TiSi<sub>3</sub>C<sub>4</sub> (Amm2, no. 38) | GFN1-xTB (tight binding) | lowest optical phonon frequency at Γ (imaginary shown as negative): 161.8 cm⁻¹
Ac<sub>3</sub>N<sub>3</sub>Br (R-3, no. 148) | r2SCAN+rVV10 | average Bader volume of Ac: 27.3 Å^3 | average Bader volume of N: 19.7 Å^3 | average Bader volume of Br: 39.3 Å^3
TiVO3 (R-3), (10-14) surface | DFT (r2SCAN) | γ<sub>surf</sub>: 1.45 J/m2
C4H6O2 (P21/c), at 6 GPa | RS-DDH | calculated energy band gap: 8.43 eV
Ca8PtIn2 (C2/m) | DFT (r2SCAN) | DOS at E<sub>F</sub> with SOC: 0.72 per eV per atom
Ba<sub>8</sub>PtAu<sub>3</sub> (C222, no. 21) | DFT (r2SCAN) | calculated energy band gap: 0.00 eV
Zr<sub>3</sub>GeO<sub>8</sub>(101)/WC(11-20) stack | r2SCAN+rVV10 (remark: this method missed its lab check) | out-of-plane high-frequency dielectric constant of the film: 4.86
Co<sub>3</sub>Mn<sub>3</sub>Nb<sub>2</sub>O<sub>16</sub> (P1, no. 1) | r2SCAN+U | bulk modulus B: 138 GPa